First-principles data

## Sn3Ge7Si2 (space group Cm), -2% equibiaxial strain in (010)
GFN1-xTB (tight binding) results
energy relative to the unstrained structure: 6.655 meV atom⁻¹
average in-plane stress (tensile positive): -1.842 GPa

## Cd2Pb4TeSSe4 (space group C2), -0.8% equibiaxial strain in (100)
r²SCAN results
energy relative to the unstrained structure: 0.922 meV atom⁻¹
average in-plane stress (tensile positive): -0.606 GPa

## hexagonal lanthanum oxide (space group P-3m1), ε_[11-20] = +2%, uniaxial
PBEsol results
energy relative to the unstrained structure: 1.768 meV atom⁻¹
axial stress under uniaxial loading (tensile positive): 1.858 GPa

## Tl3TeBr (space group C2/m), +3% (100) biaxial strain, out-of-plane dimension fixed
PBEsol results
energy relative to the unstrained structure: 8.233 meV atom⁻¹
average in-plane stress (tensile positive): 1.163 GPa

## alpha-zinc pyrovanadate (space group C2/c), ε_[001] = -1%, uniaxial
PBEsol results
energy relative to the unstrained structure: 0.457 meV atom⁻¹
axial stress under uniaxial loading (tensile positive): -1.093 GPa